Computed values

amorphous Ge0.08Sb0.09Te0.83
functional: r2SCAN+rVV10
remark: a learned potential made the glass
vibrational entropy at 300 K: 6.10 k_B per atom
zero-point vibrational energy (ZPVE): 17.1 meV per atom

AuVSc2N (#123)
functional: DFT-r2SCAN
distance to the convex hull: 55 meV per atom
atomization energy per atom: 5.35 eV atom⁻¹
DOS at the Fermi level: 0.42 per eV per atom
γ_band: 5.00 mJ/(mol K²)
mass per unit volume: 7.52 g/cm³
E_form (SOC): -1.180 eV atom⁻¹

PtMn2W (#123), +1.6% [110] uniaxial strain, lateral dimensions fixed
functional: PBEsol+DMFT
coefficient of the T-linear term in the electronic heat capacity: 30.424 mJ/(mol K²)

Re7U4Si6 (#229)
functional: DFT-r2SCAN
distance to the convex hull: 0.0 meV per atom
atomization energy per atom: 6.52 eV atom⁻¹
DOS at the Fermi level: 0.51 per eV per atom
γ_band: 20.6 mJ/(mol K²)
mass per unit volume: 14.48 g/cm³
E_form (SOC): -0.526 eV atom⁻¹